First-principles data

C₈H₁₃N₃O₅ in P2₁, No. 4
functional: r²SCAN+rVV10
B/G: 1.68
longitudinal sound velocity: 3.69 km s⁻¹
shear sound velocity: 2.12 km s⁻¹
mean sound velocity v_m: 2.36 km s⁻¹
Debye temperature: 345 K
glass limit of κ_lat: 1.1 W m⁻¹ K⁻¹

C16H20Cl2NiO10 in P-1
functional: r²SCAN+rVV10 shifted to the HSE06 gap
n(0): 1.69
electronic part of the relative permittivity (ε_el): 2.85
refractive index at a wavelength of 589 nm: 1.72
birefringence Δn at long wavelengths: 0.333
birefringence at 589 nm: 0.365
ν_d: 31

LaN in I4mm, No. 107
functional: DFT (r2SCAN)
E_hull (compound itself excluded from the hull): -201 meV/atom

ScAlSe₃ in Pnma, No. 62, T = 300 K
functional: r²SCAN+rVV10
cubic anharmonic force as a percentage of the harmonic force at classical thermal displacements: 18
percentage of the inverse lifetime of heat-carrying phonons due to four-phonon collisions: 7
off-diagonal contribution to lattice thermal conductivity in percent: 1

NaAg₂SnCl₈ in P2/m, No. 10
functional: r²SCAN+rVV10
shortest Sn–Cl distance: 2.42 Å
shortest Ag–Cl distance: 2.50 Å
shortest Na–Cl distance: 2.66 Å

SnCSi in P3m1, No. 156
functional: DFT (PBEsol)
frequency of the lowest Γ-point optical mode (negative values denote imaginary frequencies): 49.37 cm-1

In₂Ti₆Si₂O(PO₄)₁₂ in R-3, No. 148
functional: r²SCAN+SOC
spin splitting ΔE_VB: 0.00 meV
coefficient α of the SOC-induced valence-band spin splitting: 0.00 eV Å
spin splitting Δ_CB: 0.00 meV
spin-splitting coefficient α_CB: 0.00 eV Å

ZnZrNb2O8 in P2, N on O's site, site 2e at 0.28 0.8 0.81
functional: r²SCAN with HSE06 band edges
remark: further charges may be stable
(+3/+1) level relative to the valence band maximum: 1.80 eV
(+3/+1) level's depth below the conduction band minimum: 3.06 eV
(+1/0) level relative to the valence band maximum: 1.90 eV
(+1/0) level's depth below the conduction band minimum: 2.96 eV
(0/-1) level relative to the valence band maximum: 2.06 eV
(0/-1) level's depth below the conduction band minimum: 2.80 eV

MgLa2GeO6 in C2/m
functional: MACE-MPA-0 (machine-learned potential)
bulk modulus K: 150 GPa

B1 BaTe, Ba-site vacancy (V_Ba), optimal growth conditions for forming the defect
functional: r²SCAN+rVV10 with HSE06 band edges
formation energy with the Fermi level at midgap: 1.54 eV

ZrCoGe in P4/nmm, No. 129
functional: DFT (r2SCAN)
volume-specific absorption cross-section σ_abs/V of a small sphere in H₂O (400–700 nm): 13 μm²/μm³
volume-specific absorption cross-section σ_abs/V of a small sphere in H₂O (700–1350 nm): 5.0 μm²/μm³

Au2Ge in Fm-3m
functional: PET-OMat-S (machine-learned potential)
G_VRH: 26.53 GPa
E_VRH: 72.67 GPa
c11: 125.3 GPa
c12: 76.57 GPa
c44: 28.07 GPa
Poisson's ratio (Hill): 0.369

ThCr2Si2-type BaCo2As2 in I4/mmm, As 3d core level, reference: arsenic, in space group 166
functional: DFT (r2SCAN)
XPS binding energy referenced to E_F: 40.53 eV
core-level ΔE_b: -1.17 eV
initial-state CLS: -1.02 eV
screening contribution to the core-level shift: -0.15 eV

Ti₃Pt₂PdZn₂Al(010) slab in Amm2, No. 38, film 12.8 angstroms in thickness
functional: hybrid DFT (HSE06)
remark: doubtful: it includes the strain energy of another functional's geometry
surface energy γ: 2.25 J/m²

CaPt₂Zn₉ in I4₁/amd, No. 141
functional: DFT (r2SCAN)
unscreened Drude plasma frequency ħω_p: 3.81 eV
unscreened plasma energy (minimum over polarisation directions): 3.72 eV
lowest plasmon frequency: 12.51 eV
plasmonic figure of merit −ε′/ε″ at 633 nm: 0.69
absorptance averaged over the solar spectrum in the opaque limit: 30 %
VLT (10 nm film): 26 %

HfAsSe in Immm, No. 71
functional: DFT (r2SCAN)
intraband plasma frequency: 1.51 eV
rms band velocity at the Fermi level: 3.68 ×10⁵ m/s
ρ_0 × λ: 90.8 ×10⁻¹⁶ Ω m²
lowest plasma frequency ω_p: 0.88 eV
maximum plasma frequency: 2.30 eV
ρλ product along the best axis: 42.2 ×10⁻¹⁶ Ω m²